DFT results

## Zr4Cu2In5 (space group P2/m)
r2SCAN results
principal EFG component Vzz at the Cu site: -2.32 ×10²¹ V/m²
asymmetry parameter η of the Cu EFG tensor: 0.63
modulus of the copper nuclear quadrupole coupling e²Qq/h: 12.3 MHz
highest Cu NQR frequency: 6.56 MHz

## Rh-Cu-Zn compound RhCuZn₂ (space group I4/mmm)
r2SCAN results
principal EFG component Vzz at the Rh site: 4.15 ×10²¹ V/m²
asymmetry parameter η of the Rh EFG tensor: 0.00
principal EFG component Vzz at the Cu site: 3.98 ×10²¹ V/m²
asymmetry parameter η of the Cu EFG tensor: 0.00
modulus of the copper nuclear quadrupole coupling e²Qq/h: 21.2 MHz
highest Cu NQR frequency: 10.6 MHz

## SrTh(PO4)2 (space group C2)
r2SCAN results
principal EFG component Vzz at the Sr site: -7.02 ×10²¹ V/m²
asymmetry parameter η of the Sr EFG tensor: 0.29
modulus of the strontium nuclear quadrupole coupling e²Qq/h: 51.8 MHz
highest Sr NQR frequency: 8.57 MHz
principal EFG component Vzz at the Th site: -46.7 ×10²¹ V/m²
asymmetry parameter η of the Th EFG tensor: 0.08

## Ti2Mo (space group Pnma)
r2SCAN results
principal EFG component Vzz at the Mo site: 7.01 ×10²¹ V/m²
asymmetry parameter η of the Mo EFG tensor: 0.15
modulus of the molybdenum nuclear quadrupole coupling e²Qq/h: 3.73 MHz
highest Mo NQR frequency: 1.11 MHz

## Y₂S₃ (diyttrium trisulfide) (space group Ia3̄)
r²SCAN+rVV10 results
principal EFG component Vzz at the S site: -1.26 ×10²¹ V/m²
asymmetry parameter η of the S EFG tensor: 0.87
modulus of the sulfur nuclear quadrupole coupling e²Qq/h: 2.11 MHz
highest S NQR frequency: 1.18 MHz

## bismuth tin fluoride (BiSnF₅) (space group Cm)
r2SCAN results
principal EFG component Vzz at the Bi site: -11.9 ×10²¹ V/m²
asymmetry parameter η of the Bi EFG tensor: 0.26
modulus of the bismuth nuclear quadrupole coupling e²Qq/h: 121 MHz
highest Bi NQR frequency: 20.1 MHz
principal EFG component Vzz at the Sn site: -9.99 ×10²¹ V/m²
asymmetry parameter η of the Sn EFG tensor: 0.15

## shandite-type Pb₂Ni₃Se₂ (space group R3̄m)
r2SCAN results
principal EFG component Vzz at the Ni site: -0.85 ×10²¹ V/m²
asymmetry parameter η of the Ni EFG tensor: 0.48
modulus of the nickel nuclear quadrupole coupling e²Qq/h: 3.33 MHz
highest Ni NQR frequency: 1.73 MHz
principal EFG component Vzz at the Se site: -1.09 ×10²¹ V/m²
asymmetry parameter η of the Se EFG tensor: 0.00

## Sr-Ag-Ga compound SrAg₂Ga₂ (space group P4/nmm)
r2SCAN results
principal EFG component Vzz at the Sr site: 1.22 ×10²¹ V/m²
asymmetry parameter η of the Sr EFG tensor: 0.00
modulus of the strontium nuclear quadrupole coupling e²Qq/h: 8.99 MHz
highest Sr NQR frequency: 1.50 MHz

## lead nickel uranium sulfide (Pb₂NiUS₅) (space group Cmc2₁)
r2SCAN results
principal EFG component Vzz at the Ni site: -6.88 ×10²¹ V/m²
asymmetry parameter η of the Ni EFG tensor: 0.95
modulus of the nickel nuclear quadrupole coupling e²Qq/h: 26.9 MHz
highest Ni NQR frequency: 15.4 MHz

## Sc-Mg-Ir-Pd compound ScMgIrPd (space group P4mm)
r2SCAN results
principal EFG component Vzz at the Sc site: 1.29 ×10²¹ V/m²
asymmetry parameter η of the Sc EFG tensor: 0.00
modulus of the scandium nuclear quadrupole coupling e²Qq/h: 6.86 MHz
highest Sc NQR frequency: 1.47 MHz
principal EFG component Vzz at the Mg site: 0.20 ×10²¹ V/m²
asymmetry parameter η of the Mg EFG tensor: 0.00

## FeAsP (space group P2/m)
r2SCAN results
principal EFG component Vzz at the As site: -19.3 ×10²¹ V/m²
asymmetry parameter η of the As EFG tensor: 0.60
modulus of the arsenic nuclear quadrupole coupling e²Qq/h: 145 MHz
highest As NQR frequency: 77.0 MHz
principal EFG component Vzz at the P site: -8.11 ×10²¹ V/m²
asymmetry parameter η of the P EFG tensor: 0.55

## Sc-Pd-Al compound Sc₃Pd₂Al₃ (space group P6̄2m)
r2SCAN results
principal EFG component Vzz at the Sc site: 2.37 ×10²¹ V/m²
asymmetry parameter η of the Sc EFG tensor: 0.19
modulus of the scandium nuclear quadrupole coupling e²Qq/h: 12.6 MHz
highest Sc NQR frequency: 2.69 MHz
principal EFG component Vzz at the Pd site: 11.9 ×10²¹ V/m²
asymmetry parameter η of the Pd EFG tensor: 0.00

## Ca-Ag-Au compound Ca₂Ag₃Au₂ (space group C2/m)
r2SCAN results
principal EFG component Vzz at the Ca site: -1.03 ×10²¹ V/m²
asymmetry parameter η of the Ca EFG tensor: 0.87
modulus of the calcium nuclear quadrupole coupling e²Qq/h: 1.01 MHz
highest Ca NQR frequency: 0.200 MHz

## CrMnP (space group Pnma)
r2SCAN results
principal EFG component Vzz at the Cr site: 2.28 ×10²¹ V/m²
asymmetry parameter η of the Cr EFG tensor: 0.93
modulus of the chromium nuclear quadrupole coupling e²Qq/h: 8.27 MHz
highest Cr NQR frequency: 4.69 MHz
principal EFG component Vzz at the Mn site: -2.73 ×10²¹ V/m²
asymmetry parameter η of the Mn EFG tensor: 0.26

## La₃AsP₂ (space group I4/mmm)
r²SCAN+rVV10 results
principal EFG component Vzz at the As site: 0.60 ×10²¹ V/m²
asymmetry parameter η of the As EFG tensor: 0.00
modulus of the arsenic nuclear quadrupole coupling e²Qq/h: 4.53 MHz
highest As NQR frequency: 2.27 MHz
principal EFG component Vzz at the P site: -0.18 ×10²¹ V/m²
asymmetry parameter η of the P EFG tensor: 0.00

## Ag-Ga-Bi compound Ag₂Ga₂Bi (space group P4/mbm)
r2SCAN results
principal EFG component Vzz at the Ag site: -1.47 ×10²¹ V/m²
asymmetry parameter η of the Ag EFG tensor: 0.78
principal EFG component Vzz at the Ga site: 5.00 ×10²¹ V/m²
asymmetry parameter η of the Ga EFG tensor: 0.98
modulus of the gallium nuclear quadrupole coupling e²Qq/h: 20.7 MHz
highest Ga NQR frequency: 11.9 MHz

## MnAl6Si2 (space group P-62m)
r2SCAN results
principal EFG component Vzz at the Mn site: 4.55 ×10²¹ V/m²
asymmetry parameter η of the Mn EFG tensor: 0.03
modulus of the manganese nuclear quadrupole coupling e²Qq/h: 36.3 MHz
highest Mn NQR frequency: 10.9 MHz
principal EFG component Vzz at the Si site: 2.18 ×10²¹ V/m²
asymmetry parameter η of the Si EFG tensor: 0.03

## Y4FeAu (space group C2/c)
r2SCAN results
principal EFG component Vzz at the Fe site: -2.83 ×10²¹ V/m²
asymmetry parameter η of the Fe EFG tensor: 0.46

## strontium platinum zinc antimonide (Sr₂Pt₄ZnSb₃) (space group P4̄m2)
r2SCAN results
principal EFG component Vzz at the Sr site: -0.17 ×10²¹ V/m²
asymmetry parameter η of the Sr EFG tensor: 0.65
modulus of the strontium nuclear quadrupole coupling e²Qq/h: 1.24 MHz
highest Sr NQR frequency: 0.200 MHz
principal EFG component Vzz at the Zn site: 3.13 ×10²¹ V/m²
asymmetry parameter η of the Zn EFG tensor: 0.00

## Mn₂V₃SbP₆O₂₄ (space group P1)
r²SCAN+U results
principal EFG component Vzz at the Sb site: 0.56 ×10²¹ V/m²
asymmetry parameter η of the Sb EFG tensor: 0.78
modulus of the antimony nuclear quadrupole coupling e²Qq/h: 7.29 MHz
highest Sb NQR frequency: 2.00 MHz

## ordered Zr₀.₅Ti₀.₅W₂ (space group F4̄3m)
r2SCAN results
principal EFG component Vzz at the Zr site: 0.00 ×10²¹ V/m²
principal EFG component Vzz at the Ti site: 0.00 ×10²¹ V/m²
principal EFG component Vzz at the W site: -13.0 ×10²¹ V/m²
asymmetry parameter η of the W EFG tensor: 0.00

## C₁₀H₁₂O₄N₂ (space group P1̄)
r²SCAN+rVV10 results
principal EFG component Vzz at the N site: -7.41 ×10²¹ V/m²
asymmetry parameter η of the N EFG tensor: 0.38
modulus of the nitrogen nuclear quadrupole coupling e²Qq/h: 3.66 MHz
highest N NQR frequency: 3.09 MHz

## NaK₂OI (space group P4/mmm)
r²SCAN+rVV10 results
principal EFG component Vzz at the I site: -6.21 ×10²¹ V/m²
asymmetry parameter η of the I EFG tensor: 0.00
modulus of the iodine nuclear quadrupole coupling e²Qq/h: 103 MHz
highest I NQR frequency: 31.0 MHz

## Ba-Ag-Ga compound Ba₅Ag₂Ga (space group I4/mcm)
r2SCAN results
principal EFG component Vzz at the Ag site: 5.57 ×10²¹ V/m²
asymmetry parameter η of the Ag EFG tensor: 0.98
principal EFG component Vzz at the Ga site: 1.38 ×10²¹ V/m²
asymmetry parameter η of the Ga EFG tensor: 0.00
modulus of the gallium nuclear quadrupole coupling e²Qq/h: 5.72 MHz
highest Ga NQR frequency: 2.86 MHz

## sodium plutonium bromide (Na₂PuBr₅) (space group Cmcm)
r²SCAN+U results
principal EFG component Vzz at the Na site: -0.145 ×10²¹ V/m²
asymmetry parameter η of the Na EFG tensor: 0.64
modulus of the sodium nuclear quadrupole coupling e²Qq/h: 0.365 MHz
highest Na NQR frequency: 0.195 MHz

## pyrite-type osmium(IV) oxide
r2SCAN results
principal EFG component Vzz at the O site: -3.95 ×10²¹ V/m²
asymmetry parameter η of the O EFG tensor: 0.00
modulus of the oxygen nuclear quadrupole coupling e²Qq/h: 2.45 MHz
highest O NQR frequency: 0.734 MHz

## LaMgPd2Ga (space group I-4m2)
r2SCAN results
principal EFG component Vzz at the Ga site: -2.01 ×10²¹ V/m²
asymmetry parameter η of the Ga EFG tensor: 0.00
modulus of the gallium nuclear quadrupole coupling e²Qq/h: 8.31 MHz
highest Ga NQR frequency: 4.16 MHz

## MgCu2-type Fe₂Zr
r2SCAN results
principal EFG component Vzz at the Zr site: 0.00 ×10²¹ V/m²
principal EFG component Vzz at the Fe site: -5.16 ×10²¹ V/m²
asymmetry parameter η of the Fe EFG tensor: 0.00

## K2SrVB5O12 (space group P21)
r2SCAN results
principal EFG component Vzz at the Sr site: -5.42 ×10²¹ V/m²
asymmetry parameter η of the Sr EFG tensor: 0.54
modulus of the strontium nuclear quadrupole coupling e²Qq/h: 40.0 MHz
highest Sr NQR frequency: 6.50 MHz
principal EFG component Vzz at the V site: -2.77 ×10²¹ V/m²
asymmetry parameter η of the V EFG tensor: 0.88

## Pr-Co-Ga compound PrCo₂Ga (space group P2/m)
r2SCAN results
principal EFG component Vzz at the Ga site: 3.95 ×10²¹ V/m²
asymmetry parameter η of the Ga EFG tensor: 0.80
modulus of the gallium nuclear quadrupole coupling e²Qq/h: 16.3 MHz
highest Ga NQR frequency: 8.99 MHz

## Ba2PdGa10 (space group I4/mmm)
r2SCAN results
principal EFG component Vzz at the Ba site: 2.72 ×10²¹ V/m²
asymmetry parameter η of the Ba EFG tensor: 0.00
modulus of the barium nuclear quadrupole coupling e²Qq/h: 15.5 MHz
highest Ba NQR frequency: 7.77 MHz

## NiGe₂P₃ (space group Imm2)
r2SCAN results
principal EFG component Vzz at the Ni site: 4.64 ×10²¹ V/m²
asymmetry parameter η of the Ni EFG tensor: 0.94
modulus of the nickel nuclear quadrupole coupling e²Qq/h: 18.2 MHz
highest Ni NQR frequency: 10.3 MHz
principal EFG component Vzz at the Ge site: -2.72 ×10²¹ V/m²
asymmetry parameter η of the Ge EFG tensor: 0.19